DFT results

At the r2SCAN+rVV10 level, La8Ir3PdTe4 (space group R-3m) shows a mean Bader charge (La) of 1.51 e, a mean Bader charge (Ir) of -1.87 e, a mean Bader charge (Pd) of -1.47 e and a mean Bader charge (Te) of -1.26 e.
According to r²SCAN, Ni2HfGe (space group P63/mmc) has a mean Bader charge (Ni) of -0.71 e, a mean Bader charge (Hf) of 1.72 e and a mean Bader charge (Ge) of -0.30 e.
At the r²SCAN level, La2Y4Ge3O2 (space group I4/mmm) shows a mean Bader charge (La) of 1.44 e, a mean Bader charge (Y) of 1.68 e, a mean Bader charge (Ge) of -2.19 e and a mean Bader charge (O) of -1.50 e.
According to r2SCAN+rVV10, Rb3TeS2 (space group P-62m) has a mean Bader charge (Rb) of 0.80 e, a mean Bader charge (Te) of -0.77 e and a mean Bader charge (S) of -0.81 e.
According to r²SCAN, Ta2ZnAl3 (space group P63/mmc) has a mean Bader charge (Ta) of 0.25 e and a mean Bader charge (Zn) of -1.50 e.
At the r²SCAN level, MnRuRhZn (space group F-43m) shows a mean Bader charge (Mn) of 0.79 e, a mean Bader charge (Ru) of -0.46 e, a mean Bader charge (Rh) of -0.66 e and a mean Bader charge (Zn) of 0.33 e.
According to r²SCAN, Hf2Ni9Al (space group P4/mmm) has a mean Bader charge (Hf) of 1.59 e, a mean Bader charge (Ni) of -0.57 e and a mean Bader charge (Al) of 1.98 e.
According to r²SCAN, AgAuAl (space group I4mm) has a mean Bader charge (Ag) of -0.37 e, a mean Bader charge (Au) of -1.29 e and a mean Bader charge (Al) of 1.66 e.
At the r²SCAN level, Y3CuAu2 (space group P-3m1) shows a mean Bader charge (Y) of 1.67 e, a mean Bader charge (Cu) of -1.22 e and a mean Bader charge (Au) of -1.89 e.
At the r2SCAN+rVV10 level, CaMg2Sb2 (space group P-3m1) shows a mean Bader charge (Ca) of 1.45 e, a mean Bader charge (Mg) of 1.56 e and a mean Bader charge (Sb) of -2.28 e.
According to r²SCAN, Ta4Co5Sb5 (space group I-4) has a mean Bader charge (Ta) of 1.26 e, a mean Bader charge (Co) of -0.80 e and a mean Bader charge (Sb) of -0.21 e.
According to r2SCAN+rVV10, CsLi2Br3 (space group Immm) has a mean Bader charge (Cs) of 0.84 e, a mean Bader charge (Li) of 0.90 e and a mean Bader charge (Br) of -0.88 e.
At the r2SCAN+rVV10 level, C15H16N2O4S (space group P-1) shows a mean Bader charge (C) of 0.38 e, a mean Bader charge (H) of 0.10 e, a mean Bader charge (O) of -1.18 e, a mean Bader charge (N) of -1.25 e and a mean Bader charge (S) of -0.03 e.
At the r2SCAN+rVV10 level, C9H15BN8 (space group P-1) shows a mean Bader charge (C) of 0.73 e, a mean Bader charge (H) of 0.02 e, a mean Bader charge (B) of 2.07 e and a mean Bader charge (N) of -1.11 e.
At the r2SCAN+U+rVV10 level, Ti3TeCl7 (space group P3m1) shows a mean Bader charge (Ti) of 1.80 e, a mean Bader charge (Te) of -0.71 e and a mean Bader charge (Cl) of -0.67 e.
According to r²SCAN, Zr2Fe3Rh (space group P63/mmc) has a mean Bader charge (Zr) of 1.38 e, a mean Bader charge (Fe) of -0.42 e and a mean Bader charge (Rh) of -1.50 e.